DFT results

Calculations on LiZrPdAl in F-43m, no. 216 with GGA-PBEsol yield a unit cell volume (16 atoms) of 250.6 Å³.

With EAM (force field), we obtain for L11 NiCu in R-3m, no. 166 a unit cell volume (hexagonal axes, Z = 3) of 68.44 Å³.

Calculations on Rb2Th2O5 in C2/m with GGA-PBE yield a unit cell volume (Z = 2) of 389.2 Å³.

Calculations on LaGeS3 in P21/c, no. 14 with r²SCAN yield a unit cell volume of 482.4 Å³ and a number of formula units Z of 4.

With HSEsol, we obtain for SrCu16Be7Ge8Te32 in P-4, no. 81 a unit cell volume (Z = 1) of 1652 Å³.

Calculations on BeHgZn2S4 in R3m, no. 160 with GGA-PBEsol yield a unit cell volume (hexagonal axes, Z = 3) of 462.1 Å³.

With MACE-MPA-0+D3(BJ) (machine-learned potential), we obtain for WMoS4 in P-3m1 a unit cell volume of 214.4 Å³ and a number of atoms in the cell of 12.

With GGA-PBEsol, we obtain for simple cubic germanium a unit cell volume (1 atom) of 18.99 Å³.

Calculations on PbGe2S3 in Cmc21 with vdW-DF3-opt2 yield a unit cell volume (24 atoms) of 548.2 Å³.

With MACE-MPA-0 (machine-learned potential), we obtain for Hf4Ti2SiGeO16 in Pmmm a unit cell volume (24 atoms) of 268.8 Å³ and a volume per atom of 11.20 Å³.

Calculations on Ba2LuO3F in P4/nmm, no. 129 with GGA-PBEsol yield a unit cell volume of 245.8 Å³ and a number of formula units Z of 2.

Calculations on CsInI4 in P21/c, no. 14 with r²SCAN+rVV10 yield a unit cell volume (24 atoms) of 1100 Å³.

Calculations on ordered In0.25Ga0.25Sc0.5N in Pm, no. 6 with MACE-MPA-0 (machine-learned potential) yield a unit cell volume (8 atoms) of 112.8 Å³ and a volume per atom of 14.10 Å³.

With PW91, we obtain for zinc-blende aluminum monophosphide in F-43m, no. 216 a unit cell volume of 169.8 Å³, a number of formula units Z of 4 and a volume per atom of 21.23 Å³.

With r²SCAN, we obtain for Ba3(PO4)2 in R-3m a unit cell volume (hexagonal axes) of 574.9 Å³ and a number of formula units Z of 3.

With rev-vdW-DF2, we obtain for zinc-blende magnesium monosulfide a unit cell volume (8 atoms) of 181.9 Å³.

Calculations on MgSiO3 post-perovskite in Cmcm with SCAN yield a unit cell volume of 161.2 Å³, a number of formula units Z of 4 and a volume per atom of 8.059 Å³.

With GGA-PBEsol, we obtain for rock-salt BaSe in Fm-3m a unit cell volume (8 atoms) of 281.0 Å³ and a volume per atom of 35.12 Å³.

Calculations on Sc5As3Se3 in Pmm2, no. 25 with PET-OMat-S (machine-learned potential) yield a unit cell volume of 333.9 Å³, a number of atoms in the cell of 11 and a volume per atom of 30.35 Å³.

Calculations on NaCuFeO2 in Pnma, no. 62 with PBE+U yield a unit cell volume (Z = 4) of 251.2 Å³.

Calculations on NiGa2 in Fm-3m, no. 225 with r²SCAN yield a unit cell volume (Z = 4) of 178.1 Å³.

Calculations on Ga2Al2As3Sb in Pm, no. 6 with GGA-PBEsol yield a unit cell volume of 193.8 Å³, a number of formula units Z of 1 and a volume per atom of 24.23 Å³.

Calculations on ScWSi in P-62m with LDA yield a unit cell volume of 143.5 Å³ and a number of atoms in the cell of 9.

Calculations on Li2Mg(CO3)2 in P-3, no. 147 with PBE0 yield a unit cell volume (Z = 1) of 127.4 Å³.